{"compound": "rhombohedral ordered Cd₀.₇₅Hg₀.₂₅Te", "space_group": "R3m, #160", "system": "uniaxial strain ∥ [1-100]: +2.25%", "experimental value": "Cd0.75Hg0.25Te (alloy, F-43m): optical gap 1.03 eV (film, electrodeposited, annealed at 300 C, optical absorption)", "method": "evGW0@r2SCAN", "calculated band gap [eV]": 0.89}
{"compound": "cubic In₆Zr", "space_group": "Fm-3m, #225", "method": "r2SCAN meta-GGA", "calculated band gap [eV]": 0.00}